Calculated properties

* rhombohedral YNb3(PO4)6 (R3): r2SCAN elastic stiffness C15 1.3 GPa
* orthorhombic Ag2CdSiSe2S2 (Fmm2): HSE06 + spin-orbit coupling intrinsic σ/τ at 900 K 0.00045 ×10¹⁸ per Ω m s
* C7H10O5 (P21), at 1 GPa: PET-MAD-S 1.6+D3(BJ) (machine-learned potential) (remark: without LO-TO splitting) highest phonon wavenumber at q = 0 (without LO–TO splitting) 3316 cm⁻¹
* Pr3NS3 (Pnma): HSE06 (remark: 4f levels left out) calculated energy band gap 1.98 eV
* triclinic BaPbSn2Cl8 (P-1): r2SCAN+rVV10 atomic volume 31.7 Å³ per atom
* monoclinic LiNi2P3O10 (P21/m): r2SCAN+U P a-axis RMS displacement at 298 K 0.063 Å, rms displacement of P along the b axis at 298 K 0.068 Å, rms thermal displacement of P atoms parallel to c at 298 K 0.060 Å, O a-axis RMS displacement at 298 K 0.085 Å, rms displacement of O along the b axis at 298 K 0.089 Å, rms thermal displacement of O atoms parallel to c at 298 K 0.082 Å
* trigonal Cs3PmV2O8 (P-3m1): r2SCAN valence-band hole effective mass within the ab plane 7.1 m_e, hole effective mass along [001] 4.3 m_e
* monoclinic Sr2CeThP4 (P2/m): r2SCAN+rVV10 shifted to the HSE06 gap refractive index n (λ → ∞) 3.49, high-frequency dielectric constant 12.2, refractive index at 589 nm 3.09, double refraction at long wavelengths 0.387, birefringence at 589 nm 0.130, direct-transition absorption onset at α = 1 × 10⁴ cm⁻¹ 1.14 eV
* CaTeO4 (Pbcn), electrons: HSE06 + spin-orbit coupling thermoelectric power at 900 K and a carrier density of 1e+18 cm⁻³ -564 μV K⁻¹, thermoelectric power at 900 K and a carrier density of 1e+19 cm⁻³ -367 μV K⁻¹, thermoelectric power at 900 K and a carrier density of 1e+20 cm⁻³ -181 μV K⁻¹, thermoelectric power at 900 K and a carrier density of 1e+21 cm⁻³ -52 μV K⁻¹
* orthorhombic PbYCuSe3 (Cmcm): r2SCAN shifted to the HSE06 gap calculated optical absorption onset relative to Eg 0.20 eV, direct-transition absorption onset at α = 10 × 10⁴ cm⁻¹ 2.79 eV, direct absorption coefficient at 589 nm 0.00 per μm, η_max of an ideal 0.5 μm thick solar cell (direct transitions only) 15.9 %
* LaPd6Cu6 (Immm): r2SCAN ratio of absorption cross-section to particle volume for a small sphere suspended in water at wavelengths of 400 to 700 nm 16 μm²/μm³, ratio of absorption cross-section to particle volume for a small sphere suspended in water at wavelengths of 700 to 1350 nm 5.5 μm²/μm³
* tetragonal Bi2AmO4Br (P4/mmm): r2SCAN magnitude of CQ(O) 4.19 MHz, highest O NQR frequency 1.13 MHz, bromine electric field gradient (Vzz) 2.20 ×10²¹ V/m², Br-site field-gradient asymmetry parameter 0.00, magnitude of CQ(Br) 16.5 MHz, highest Br NQR frequency 8.23 MHz
* orthorhombic ZrAl3 (Pmmn): r2SCAN ratio of absorption cross-section to particle volume for a small sphere suspended in water at wavelengths of 400 to 700 nm 8.9 μm²/μm³, ratio of absorption cross-section to particle volume for a small sphere suspended in water at wavelengths of 700 to 1350 nm 3.9 μm²/μm³
* monoclinic NpO2(SO4) (P21/c): r2SCAN+U magnetic moment at the Np site 0.78 μB
* tetragonal Y2MgPt4Si3 (P-4m2): r2SCAN ratio of absorption cross-section to particle volume for a small sphere suspended in water at wavelengths of 400 to 700 nm 24 μm²/μm³, ratio of absorption cross-section to particle volume for a small sphere suspended in water at wavelengths of 700 to 1350 nm 7.5 μm²/μm³
* orthorhombic CuCrHfS4 (001) (Imma), top layer Hf2S4, then Cu, from the bulk band edges: HSE06 surface ionization energy 5.86 eV
* monoclinic NaLi3Pa2S6 (C2/m): r2SCAN sodium electric field gradient (Vzz) -0.24 ×10²¹ V/m², Na-site field-gradient asymmetry parameter 0.37, magnitude of CQ(Na) 0.608 MHz, highest Na NQR frequency 0.311 MHz
* Al2WO6 (P42/mnm), Al and W on each other's sites, charge: 0: r2SCAN site-exchange energy for two neighboring atoms 1.64 eV
* quaternary Heusler TiFeCoSn (110), 4.2-Å-thick slab: LDA (remark: doubtful: it includes the strain energy of another functional's geometry) γ_surf 2.08 J/m^2
* BeGeN2 (Pna21): r2SCAN (remark: signs depend on the cell's orientation) linear electrooptic coefficient r33 (ionic term) 1.12 pm/V, linear electrooptic coefficient r13 (ionic term) -0.57 pm/V, linear electrooptic coefficient r23 (ionic term) -0.48 pm/V, linear electrooptic coefficient r42 (ionic term) -0.34 pm/V, linear electrooptic coefficient r51 (ionic term) -0.32 pm/V
* tetragonal Sr4Al6CrO16 (I-4m2), valence-band holes: HSE06 + spin-orbit coupling thermoelectric power at 900 K and a carrier density of 1e+18 cm⁻³ 706 μV K⁻¹, thermoelectric power at 900 K and a carrier density of 1e+19 cm⁻³ 508 μV K⁻¹, thermoelectric power at 900 K and a carrier density of 1e+20 cm⁻³ 311 μV K⁻¹, thermoelectric power at 900 K and a carrier density of 1e+21 cm⁻³ 124 μV K⁻¹
* monoclinic ScIn4I7 (C2/m): r2SCAN+rVV10 mean Sc Bader volume 11.2 Å^3, mean In Bader volume 32.2 Å^3, mean I Bader volume 46.2 Å^3
* rhombohedral Li2WO4 (R-3), at T = 300 K: r2SCAN lattice contribution to the thermal conductivity parallel to a 3.0 W/(m K), κ_lat (b axis) 3.0 W/(m K), lattice thermal conductivity along [001] 4.1 W/(m K)
* tetragonal Ba2Ca2Bi2Se (I4/mmm), n-type carriers: HSE06 + spin-orbit coupling thermoelectric power at 600 K and a carrier density of 1e+18 cm⁻³ -365 μV K⁻¹, thermoelectric power at 600 K and a carrier density of 1e+19 cm⁻³ -248 μV K⁻¹, thermoelectric power at 600 K and a carrier density of 1e+20 cm⁻³ -102 μV K⁻¹